Computed values

Crystal	Space group	Functional	Remark	Result
La2Rh4BiAs3	P-4m2	r²SCAN	-	nearest neighbours (Rh–As) 2.40 Å; nearest neighbours (Rh–Bi) 2.70 Å; nearest neighbours (La–As) 3.24 Å
K₆PbF₈	R3̄, #148	r²SCAN	-	formation energy -2.80 eV/atom
C₁₇H₁₄Cl₂O₃	P1̄, #2	r2SCAN+rVV10	-	nearest neighbours (C–H) 1.08 Å; nearest neighbours (C–O) 1.23 Å; nearest neighbours (C–C) 1.35 Å; nearest neighbours (C–Cl) 1.74 Å
Zr₄Ti₃Mn₅V₄	I4mm, #107	PBEsol	-	formation energy 0.01 eV/atom
KLi2VTe4	I-42m	HSE06	-	calculated band gap 1.11 eV
Cu₃P	P3̄m1, #164	r²SCAN	elastically unstable	elastic constant (C11) 169 GPa; elastic constant (C12) 154 GPa; elastic constant (C13) 78.1 GPa; elastic constant (C33) 173 GPa; elastic constant (C44) 19.8 GPa; elastic constant (C14) 15.6 GPa
PaTcIn	C2/m, #12	r²SCAN	-	quadrupole coupling size (In) 192 MHz; highest NQR line (In) 31.1 MHz
K₂CuMnBr₆	I4/m, #87	r2SCAN+U+rVV10	-	magnetic moment 0.40 μB/atom